Calculated properties

With r²SCAN+rVV10, we obtain for Ir(100) [Fm-3m] grown on SrHfO3(101) [Pnma] (remark: this method failed a lab check: work of separation) an ideal work of separation of 1.96 J/m^2.
With r²SCAN+rVV10, we obtain for GeSb2Te4(0001) [R-3m] grown on AlSb(111)A [F-43m], coincidence cell 2 an ideal work of separation of 0.520 J/m^2, a closest atomic contact across the interface of 2.79 Å and an interface dipole (ID) of 0.0791 eV.
With r²SCAN+rVV10, we obtain for bilayer ZrTeSe (remark: this method failed a lab check: work of separation) a W_sep of 0.298 J/m^2.
With r²SCAN+rVV10, we obtain for a film of Sb(0001) on LiF(001) (rock salt type) (remark: this method failed a lab check: a work of adhesion's change between two substrates) an ideal work of separation of 0.190 J/m^2, a work of adhesion (limited to the metal's work of cohesion) of 0.190 J/m^2 and a wetting angle of 112 deg.
Calculations on Pt(110) [Fm-3m] grown on LaSn3(110) [Pm-3m] with r²SCAN+rVV10 yield an ideal work of separation of 3.82 J/m^2, a closest atomic contact across the interface of 2.63 Å and a V_CPD of 1.33 eV.
Calculations on ScRh3(111) [Pm-3m] grown on GaPO4(0001) [P3121] with r²SCAN+rVV10 (remark: this method failed a lab check: work of separation) yield an ideal work of separation of 2.10 J/m^2.
Calculations on Ta3AlC2(0001) [P63/mmc] grown on CaCN2(11-20) [R-3m], coincidence cell 2 with r²SCAN+rVV10 (remark: this method failed a lab check: work of separation) yield an ideal work of separation of 1.47 J/m^2.
Calculations on Li2Te(110) [Fm-3m] grown on BaS(100) [Fm-3m], coincidence cell 2 with r²SCAN+rVV10 yield an ideal work of separation of 0.421 J/m^2, a closest atomic contact across the interface of 2.36 Å and an interface dipole (ID) of 0.808 eV.